α-Sm2S3 in Pnma, treated as non-magnetic; HSE06; formation energy -2.3 eV per atom [lab value: Sm2S3 (phase not stated): formation enthalpy -1058 kJ/mol (298.15 K)]
Ga2Ge in C2; r2SCAN; formation energy 0.1 eV per atom
ε-ZrH2; r2SCAN; bulk modulus 138 GPa [lab value: bulk modulus 125 GPa]
CoCu3Al4 in Im-3m; r2SCAN; density 5.97 g/cm³; energy above competing phases 38 meV/atom; cohesive energy 4.13 eV/atom; states at Fermi level 0.27 per eV per atom
Rb2Pu3Se6 in C2/m; r²SCAN+rVV10; nearest neighbours (Pu–Se) 2.87 Å; nearest neighbours (Rb–Se) 3.44 Å
LaSiF7 in P21/c; r2SCAN; field gradient Vzz (La) 12.7 ×10²¹ V/m²; field gradient's asymmetry (La) 0.71; quadrupole coupling size (La) 63.1 MHz; highest NQR line (La) 12.8 MHz; field gradient Vzz (Si) -0.24 ×10²¹ V/m²; field gradient's asymmetry (Si) 0.30
SrAg9Zn2 in I41/amd; PBEsol; mean energy of a set of vacancies 0.91 eV
La3Pd8Ag in R3m; r2SCAN; permittivity at 633 nm (ε1) 0.96; permittivity at 633 nm (ε2) 20
Pb3SnS2Se2 in Pmm2, +0.5% [100] uniaxial strain; SOGGA; calculated band gap 0.0 eV
tetragonal MoSi2(001) deposited on defect chalcopyrite ZnIn2Se4(100); r²SCAN+rVV10 (remark: this method failed a lab check: work of separation); work of separation 0.78 J/m²
Sr2Al3Ge in Pmm2; r2SCAN; formation energy -0.4 eV per atom
Gd3ONSe2 in C2/m, (100) surface, ending in Se over Gd, from the bulk band edges; r2SCAN; surface electron affinity 4.3 eV
TaNbCo4Al6 in I4/mmm, under biaxial strain of -1% in the (100) plane; optB88-vdW; density of states within about 0.4 eV of the Fermi level 0.513 states/eV per atom
Al2S3 in Cmc21; HSE06; calculated layer band gap 4.19 eV
SrNiIn3 in Pnma; r2SCAN; field gradient Vzz (Sr) 3.01 ×10²¹ V/m²; field gradient's asymmetry (Sr) 0.86; quadrupole coupling size (Sr) 22.2 MHz; highest NQR line (Sr) 3.46 MHz; field gradient Vzz (Ni) 1.64 ×10²¹ V/m²; field gradient's asymmetry (Ni) 0.09
TiMnIr8 in P4/m; r2SCAN; formation energy -0.4 eV per atom
XeF2 in I4/mmm, P = 4 GPa; HSE06+BSE; binding energy of the lowest direct exciton 2.261 eV; energy of the lowest bright exciton 3.422 eV
Cu8Mg4Ge4Te15Cl in Cm, (100) surface; r2SCAN; surface energy 0.3 J/m²
HfZr2NiAu2Al3 in Amm2; r2SCAN; quadrupole coupling size (Zr) 26.4 MHz; highest NQR line (Zr) 6.99 MHz; field gradient Vzz (Ni) -1.93 ×10²¹ V/m²; field gradient's asymmetry (Ni) 0.01; quadrupole coupling size (Ni) 7.55 MHz; highest NQR line (Ni) 3.77 MHz
amorphous Al2O3, Mg on Al's site, mean over sites; HSE06 (remark: this method failed its lab check; a learned potential made the glass; the carrier often lies away from the defect); transition level above valence band (0/-1) 0.91 eV; transition level below conduction band (0/-1) 4.55 eV
Y2HfS5 in Cmcm; r²SCAN+rVV10; electrons per atom (filled shells, Y 4d) 1.7; electrons per atom (filled shells, Hf 5d) 2.5; electrons per atom (filled shells, S 3p) 4.7; band centre from the valence band top (filled shells, S 3p) -2.18 eV
Mg4TiPd5 in P4/mmm; r2SCAN; states at the Fermi level per eV per atom of its element (Ti 3d) 1.51; states at the Fermi level per eV per atom of its element (Pd 4d) 0.15
Mn3Co4Ga in Im-3m; r2SCAN; density 8.52 g/cm³; energy above competing phases 54 meV/atom; cohesive energy 4.08 eV/atom; states at Fermi level 0.59 per eV per atom
Hg2MnZnS2Se2 in P1, +3% biaxial strain in the (001) plane, other dimensions held; r2SCAN; highest zone-centre vibration of the computed cell 257.2 cm⁻¹; largest spin moment on one atom 4.433 μB; energy relative to the unstrained cell 16.46 meV/atom; mean in-plane stress, positive in tension 3.354 GPa